* tetragonal SrCaMn₂O₆ (I-42m): r2SCAN+U hole mass (in the ab plane) 2.9 m_e, hole mass (along c) 1.0 m_e
* monoclinic PbCl₄ (C2/c): r2SCAN+rVV10 hole mass (at 15° from [101]) 2.7 m_e, hole mass (along b) 3.0 m_e, hole mass (at 6° from [10−1]) 3.7 m_e
* rhombohedral ZnNi₄O₈ (R-3m): r2SCAN+U hole mass (in the ab plane) 1.1 m_e, hole mass (along c) 1.1 m_e
* CsCrP2Se2S5 (C2): r2SCAN+rVV10 hole mass (along [101]) 0.81 m_e, hole mass (at 16° from [10−1]) 8.4 m_e
* trigonal RbNiRuBr₆ (P312): r2SCAN+U+rVV10 hole mass (in the ab plane) 8.3 m_e, hole mass (along c) 22 m_e
* monoclinic C₁₀H₁₀Ag₃N₃O₁₂S₂ (Pc): r2SCAN+rVV10 hole mass (along b) 3.8 m_e, hole mass (at 16° from [101]) 7.0 m_e, hole mass (at 8° from [10−1]) 24 m_e
* monoclinic LaPuN₂I (P2₁/m): r²SCAN hole mass (along b) 20 m_e, hole mass (at 3° from c) 40 m_e
* triclinic C₁₆H₁₀N₂OS (P-1): r2SCAN+rVV10 hole mass (at 6° from b) 6.9 m_e, hole mass (at 7° from the normal to the ab plane) 21 m_e, hole mass (at 5° from the normal to the bc plane) 34 m_e
* BaSrPdF6 (Aea2): r²SCAN hole mass (along a) 17 m_e, hole mass (along b) 17 m_e
* C5H6O3 (P21/c): r2SCAN+rVV10 hole mass (at 8° from c) 4.0 m_e, hole mass (along b) 9.4 m_e
* monoclinic LaCoN₃ (C2/m): r²SCAN hole mass (along a) 1.2 m_e, hole mass (along b) 13 m_e, hole mass (normal to the ab plane) 23 m_e
* rhombohedral ordered Cs₀.₂Rb₀.₈I (R-3m): r2SCAN+rVV10 hole mass (in the ab plane) 2.8 m_e, hole mass (along c) 4.7 m_e
* monoclinic Gd₅Tc₂O₁₂ (C2/m): r²SCAN hole mass (at 5° from a) 3.1 m_e, hole mass (along b) 8.5 m_e, hole mass (at 5° from the normal to the ab plane) 21 m_e
* orthorhombic K₂Co₂(SO₄)₃ (P2₁2₁2₁): r2SCAN+U hole mass (along b) 18 m_e
* In2AlVO6 (R3): r2SCAN+U hole mass (in the ab plane) 5.1 m_e, hole mass (along c) 6.8 m_e
* monoclinic BaCoF₄ (Cc): r2SCAN+U hole mass (at 12° from the normal to the bc plane) 25 m_e
* adamite-type Zn₂(PO₄)(OH): r²SCAN hole mass (along b) 1.8 m_e, hole mass (along c) 2.1 m_e, hole mass (along a) 5.6 m_e
* C12H6N4O2S (P-1): r2SCAN+rVV10 hole mass (at 13° from the normal to the ab plane) 5.6 m_e, hole mass (at 25° from the normal to the bc plane) 12 m_e, hole mass (at 14° from [110]) 20 m_e
* trigonal Mg₂HgF₆ (P-31m): r²SCAN hole mass (in the ab plane) 2.3 m_e, hole mass (along c) 1.4 m_e
* triclinic BaAg₂SnTeS₃ (P1): r2SCAN+rVV10 hole mass (at 13° from the normal to the ab plane) 0.30 m_e, hole mass (at 18° from [1−11]) 0.50 m_e, hole mass (at 22° from [10−1]) 0.92 m_e
* monoclinic Ba₃Nb₂S₉ (P2₁/c): r2SCAN+rVV10 hole mass (along a) 1.2 m_e, hole mass (normal to the ab plane) 2.7 m_e, hole mass (along b) 5.7 m_e
* orthorhombic Cs₂CrO₄ (Pnma): r²SCAN hole mass (along a) 5.0 m_e, hole mass (along b) 12 m_e
* Yb(SeO3)F (P21/c): r²SCAN hole mass (at 25° from the normal to the ab plane) 1.4 m_e, hole mass (at 25° from a) 7.1 m_e, hole mass (along b) 8.0 m_e
* orthorhombic C₄H₆N₈O₄ (Fdd2): r2SCAN+rVV10 hole mass (along c) 1.6 m_e